compound, symmetry, theory, result
Nb3CoC, No. 63, r2SCAN, energy above the ground-state hull 49 meV per atom; energy of cohesion 6.68 eV atom⁻¹; Fermi-level density of states 0.65 per eV per atom; unenhanced Sommerfeld coefficient γ 7.65 mJ/(mol K²); density ρ 8.16 g/cm^3
Sr8Au2In, No. 12, r2SCAN, energy above the ground-state hull 74 meV per atom; energy of cohesion 2.52 eV atom⁻¹; Fermi-level density of states 0.71 per eV per atom; unenhanced Sommerfeld coefficient γ 18.5 mJ/(mol K²); density ρ 4.60 g/cm^3; formation energy with SOC -0.386 eV atom⁻¹